{"compound": "Ag2NiVF7", "space_group": "Imma", "method": "PBE+U", "unit-cell volume (Z = 4) [Å³]": 616.0}
{"compound": "CGe2Si2", "space_group": "R3m", "method": "GFN1-xTB (tight binding)", "unit-cell volume (hexagonal axes, Z = 6) [Å³]": 544.8}
{"compound": "HfSnO4", "space_group": "Cmmm", "method": "PBE", "unit-cell volume [Å³]": 152.6, "number of atoms in the cell": 12}
{"compound": "La2Ni2Cd", "space_group": "Cmmm", "method": "r2SCAN+rVV10", "unit-cell volume [Å³]": 225.7, "number of atoms in the cell": 10}
{"compound": "SrZn2In", "space_group": "R3m", "method": "r2SCAN", "unit-cell volume (hexagonal axes) [Å³]": 301.1, "number of formula units Z": 3}
{"compound": "AgZr2Sn", "space_group": "I4/mmm", "method": "LDA", "unit-cell volume (Z = 2) [Å³]": 156.6}
{"compound": "Li3Al2SbTe2Br2", "space_group": "I-4m2", "method": "r2SCAN+rVV10", "unit-cell volume [Å³]": 550.2, "number of atoms in the cell": 20, "volume per atom [Å³]": 27.51}
{"compound": "C10H2F4O2S", "space_group": "P-1", "method": "PBEsol+D3(BJ)", "unit-cell volume [Å³]": 424.5, "number of formula units Z": 2, "volume per atom [Å³]": 11.17}
{"compound": "HfWS3Se", "space_group": "P3m1", "method": "LDA", "unit-cell volume (6 atoms) [Å³]": 113.6}
{"compound": "LiBeF3", "space_group": "R3c", "method": "r2SCAN+rVV10", "unit-cell volume (hexagonal axes, 90 atoms) [Å³]": 1116}
{"compound": "TiSi3C4", "space_group": "P3m1", "method": "GFN1-xTB (tight binding)", "unit-cell volume [Å³]": 90.46, "number of atoms in the cell": 8}
{"compound": "NbNiB", "space_group": "F-43m", "method": "PBE", "unit-cell volume (12 atoms) [Å³]": 146.6}
{"compound": "TaGa2Al", "space_group": "I-4m2", "method": "r2SCAN", "unit-cell volume (8 atoms) [Å³]": 124.3}
{"compound": "BaCu2Sb2", "space_group": "C2/m", "method": "r2SCAN", "unit-cell volume [Å³]": 240.4, "number of atoms in the cell": 10, "volume per atom [Å³]": 24.04}
{"compound": "VMnCoGa", "space_group": "F-43m", "method": "r2SCAN", "unit-cell volume [Å³]": 196.3, "number of formula units Z": 4}
{"compound": "SrRhZn", "space_group": "P-6m2", "method": "MS2", "unit-cell volume [Å³]": 68.88, "number of atoms in the cell": 3}
{"compound": "Zn3H2O2", "space_group": "P-4m2", "method": "r2SCAN", "unit-cell volume (Z = 1) [Å³]": 79.31, "volume per atom [Å³]": 11.33}
{"compound": "Na2SrOsO6", "space_group": "P21/c", "method": "r2SCAN", "unit-cell volume [Å³]": 269.4, "number of formula units Z": 2}
{"compound": "WZrN2", "space_group": "P63/mmc", "method": "PET-OMat-S (machine-learned potential)", "unit-cell volume [Å³]": 89.29, "number of formula units Z": 2}
{"compound": "ScHfMo4", "space_group": "F-43m", "method": "r2SCAN", "unit-cell volume [Å³]": 431.2, "number of atoms in the cell": 24, "volume per atom [Å³]": 17.97}
{"compound": "Pd2Cl5F3", "space_group": "Cm", "method": "r2SCAN", "unit-cell volume (20 atoms) [Å³]": 385.9, "volume per atom [Å³]": 19.29}
{"compound": "KNaLa2Ag(BO3)3", "space_group": "Ima2", "method": "r2SCANh", "unit-cell volume (Z = 4) [Å³]": 890.1, "volume per atom [Å³]": 13.09}
{"compound": "MgPtO3", "space_group": "R-3", "method": "r2SCAN", "unit-cell volume (hexagonal axes, Z = 6) [Å³]": 321.9}
{"compound": "C8H6Br2N2", "space_group": "Pca21", "method": "rVV10", "unit-cell volume [Å³]": 843.9, "number of formula units Z": 4}
{"compound": "PtNi3", "space_group": "C2/m", "method": "MACE-MPA-0 (machine-learned potential)", "unit-cell volume (Z = 2) [Å³]": 98.21}
{"compound": "LiNbO3", "space_group": "Amm2", "method": "PBEsol", "unit-cell volume [Å³]": 122.7, "number of formula units Z": 2}
{"compound": "Cd4PbS5", "space_group": "I4/mmm", "method": "HISS", "unit-cell volume [Å³]": 427.7, "number of formula units Z": 2}
{"compound": "SrCa2Zn2Ga7", "space_group": "R-3m", "method": "HSE06", "unit-cell volume (hexagonal axes) [Å³]": 732.9, "number of atoms in the cell": 36}
{"compound": "CuZr", "space_group": "Pm-3m", "method": "PET-MAD-S 1.6 (machine-learned potential)", "unit-cell volume (2 atoms) [Å³]": 34.49, "volume per atom [Å³]": 17.25}
{"compound": "NaYIn2Br6", "space_group": "R3", "method": "r2SCAN", "unit-cell volume (hexagonal axes) [Å³]": 1033, "number of atoms in the cell": 30}
{"compound": "Pb2Si3C3Sn2", "space_group": "R3m", "method": "LDA", "unit-cell volume (hexagonal axes, Z = 3) [Å³]": 531.0}
{"compound": "Ba2Rh2Zn", "space_group": "Immm", "method": "r2SCAN", "unit-cell volume (10 atoms) [Å³]": 246.7}